DFT results

We ran r²SCAN+rVV10 on YZnSbTe (space group P3m1) and found that its cell volume V (4 atoms) is 116.2 Å³ and its volume per atom is 29.05 Å³.
When orthorhombic Mo2 Nb1 (space group Fmmm) is calculated with SevenNet-0 (machine-learned potential), the cell volume V (Z = 4) is 200.4 Å³.
We ran MACE-MPA-0 (machine-learned potential) on orthorhombic C4 Hf2 Nb1 V1 (space group Pmmm) and found that its cell volume V (8 atoms) is 91.64 Å³ and its volume per atom is 11.46 Å³.
When monoclinic Ge1 O4 Sn1 (space group P2_1/m) is calculated with PBEsol, the cell volume V is 146.1 Å³ and the number of formula units Z is 2.
We ran MACE-MPA-0 (machine-learned potential) on NaFeGe2O6 (space group C2/c) (remark: not the ground state) and found that its cell volume V is 492.5 Å³, its number of formula units Z is 4 and its volume per atom is 12.31 Å³.
When trigonal Ag1 Ca1 Ni2 Zn2 (space group P-3m1) is calculated with LDA, the cell volume V is 93.49 Å³ and the number of atoms in the cell is 6.
When rhombohedral Al1 Cu1 Mo2 Ru4 (space group R-3m) is calculated with PBEsol, the cell volume V (hexagonal axes) is 328.1 Å³, the number of formula units Z is 3 and the volume per atom is 13.67 Å³.
We ran HSE06 on hexagonal Cu3 O1 (space group P6_322) and found that its cell volume V (8 atoms) is 91.58 Å³ and its volume per atom is 11.45 Å³.
We ran r²SCAN+rVV10 on hexagonal Nd1 Pt1 Sb1 (space group P6_3mc) and found that its cell volume V is 144.0 Å³ and its number of atoms in the cell is 6.
We ran r²SCAN on La2Au3 (space group I4/mmm) and found that its cell volume V is 251.9 Å³ and its number of atoms in the cell is 10.
When monoclinic In4 S3 Se1 (space group Cm) is calculated with SCAN+rVV10 (remark: doubtful: the cell isn't fully relaxed), the cell volume V is 435.0 Å³, the number of formula units Z is 2 and the volume per atom is 27.19 Å³.
When tetragonal Ba2 Br1 Cl1 Cu1 O2 (space group I4mm) is calculated with PBEsol, the cell volume V is 284.3 Å³, the number of formula units Z is 2 and the volume per atom is 20.31 Å³.
We ran MACE-MPA-0 (machine-learned potential) on tetragonal Co4 Ir1 Pt1 Ti2 (space group P4/mmm) and found that its cell volume V (8 atoms) is 102.9 Å³.
We ran OFR2 on triclinic Ge3 O4 Se2 (space group P1) and found that its cell volume V (9 atoms) is 154.7 Å³ and its volume per atom is 17.19 Å³.
When tetragonal Cu1 Li2 S4 V1 (space group P-42m) is calculated with r²SCAN+rVV10, the cell volume V (Z = 1) is 182.5 Å³.
We ran r²SCAN+D3 on hexagonal Lu5 Si3 (space group P6_3/mcm) and found that its cell volume V is 350.1 Å³, its number of formula units Z is 2 and its volume per atom is 21.88 Å³.
When cubic Pt1 Si1 Ti1 (space group F-43m) is calculated with r²SCAN, the cell volume V (Z = 4) is 202.0 Å³ and the volume per atom is 16.84 Å³.
We ran PBEsol on monoclinic Al6 Ni1 Ti1 (space group C2) and found that its cell volume V is 707.5 Å³ and its number of formula units Z is 6.
We ran r²SCAN on rhombohedral As3 B7 P2 Sb2 (space group R3m) and found that its cell volume V (hexagonal axes, Z = 3) is 602.3 Å³.
When tetragonal Mg2 Sc1 Sn1 (space group P4/mmm) is calculated with rSCAN, the cell volume V is 86.28 Å³, the number of formula units Z is 1 and the volume per atom is 21.57 Å³.
When CoNiSi4 (space group P4/mmm) is calculated with GFN1-xTB (tight binding), the cell volume V (Z = 1) is 85.04 Å³ and the volume per atom is 14.17 Å³.
When cubic As1 Ni1 Se1 (space group P2_13) is calculated with PBE, the cell volume V is 203.1 Å³ and the number of atoms in the cell is 12.
We ran LDA on face-centered cubic titanium and found that its cell volume V (4 atoms) is 64.67 Å³ and its volume per atom is 16.17 Å³.
When cubic Al1 Mn3 (space group Pm-3n) is calculated with CHGNet 0.3.0 (machine-learned potential), the cell volume V (Z = 2) is 94.16 Å³ and the volume per atom is 11.77 Å³.